Simulation summary

| crystal | symmetry | method | result |
|---|---|---|---|
| monoclinic RuGa2Sr6O12 | C2/m | r2SCAN | one-dimensional rms displacement of Sr atoms at 298 K 0.081 Å; one-dimensional rms displacement of Ga atoms at 298 K 0.063 Å; one-dimensional rms displacement of Ru atoms at 298 K 0.058 Å; one-dimensional rms displacement of O atoms at 298 K 0.091 Å |
| hexagonal ZrRh2Ba3O9 | P6_3/mmc | r2SCAN | one-dimensional rms displacement of Ba atoms at 298 K 0.086 Å; one-dimensional rms displacement of Rh atoms at 298 K 0.054 Å; one-dimensional rms displacement of Zr atoms at 298 K 0.058 Å; one-dimensional rms displacement of O atoms at 298 K 0.086 Å |
| monoclinic Ho3LiGe2O8F2 | C2/c | r2SCAN | one-dimensional rms displacement of Li atoms at 298 K 0.172 Å; one-dimensional rms displacement of Ho atoms at 298 K 0.065 Å; one-dimensional rms displacement of Ge atoms at 298 K 0.064 Å; one-dimensional rms displacement of O atoms at 298 K 0.082 Å; one-dimensional rms displacement of F atoms at 298 K 0.110 Å |
| Ba3Te4O11 | P-1 | r2SCAN | one-dimensional rms displacement of Ba atoms at 298 K 0.115 Å; one-dimensional rms displacement of Te atoms at 298 K 0.112 Å; one-dimensional rms displacement of O atoms at 298 K 0.145 Å |